Calculated properties

When Ca2InGaPN (Imm2) is calculated with GGA-PBEsol, the unit cell volume (Z = 4) is 490.8 Å³.
We ran GGA-PBEsol on L12 CoNi3 (Pm-3m) and found that its unit cell volume is 41.54 Å³ and its number of formula units Z is 1.
We ran SevenNet-0 (machine-learned potential) on YMn3Al2Ga2O12 (C2/m) (remark: not the ground state) and found that its unit cell volume is 397.7 Å³ and its number of atoms in the cell is 40.
We ran PET-OMAD-S (machine-learned potential) on Ba2CuIn (Fm-3m) and found that its unit cell volume (16 atoms) is 534.6 Å³.
We ran rev-vdW-DF2 on TiPtSe2Te2 (Cm) (remark: doubtful: it relaxed to a cell whose proportions differ from the given one's by over 8%) and found that its unit cell volume is 285.2 Å³ and its number of formula units Z is 2.
We ran GGA-PBE on BaRu2O6 (P-31m) and found that its unit cell volume is 136.9 Å³ and its number of formula units Z is 1.
We ran LDA on RbLuS2 (P63/mmc) and found that its unit cell volume (Z = 2) is 195.0 Å³.
When Ti2MoTl (P4/mmm) is calculated with r²SCAN, the unit cell volume (4 atoms) is 70.56 Å³.
We ran Stillinger-Weber (force field) on Hg3Zn2Te5 (R3m) and found that its unit cell volume (hexagonal axes) is 942.4 Å³ and its number of formula units Z is 3.
We ran GGA-PBEsol on Pb7CdGa16Te16Se16 (C2) and found that its unit cell volume (112 atoms) is 3184 Å³ and its volume per atom is 28.43 Å³.
When L10 NiCu is calculated with r²SCAN, the unit cell volume (2 atoms) is 21.72 Å³ and the volume per atom is 10.86 Å³.
We ran LDA on TiTaCN (P4/mmm) and found that its unit cell volume (Z = 1) is 39.88 Å³.
We ran rev-vdW-DF2 on SO3Cl2 (P21) and found that its unit cell volume is 240.0 Å³ and its number of formula units Z is 2.
We ran GGA-PBE on Ta3OsB3 (Cmcm) and found that its unit cell volume (Z = 4) is 333.5 Å³.
When NbV3Se10 (P1) is calculated with PET-OMat-S (machine-learned potential), the unit cell volume is 312.0 Å³ and the number of atoms in the cell is 14.
When LuOH (R-3m) is calculated with SevenNet-l3i5 (machine-learned potential), the unit cell volume (hexagonal axes) is 211.4 Å³ and the number of atoms in the cell is 18.